DFT results

crystal; space group; functional; bulk modulus [GPa]
chalcopyrite BeSnAs2; I-42d; r²SCAN+rVV10; 70